DFT results

compound & space group & functional & result \\
\hline
Y5N4 & P-3m1 & r²SCAN & unit cell volume 1196 Å³; number of formula units Z 8 \\
Fe$_{5}$GeTa$_{4}$ & P4/mmm, No. 123 & MACE-MPA-0 (machine-learned potential) & unit cell volume (10 atoms) 138.4 Å³; volume per atom 13.84 Å³ \\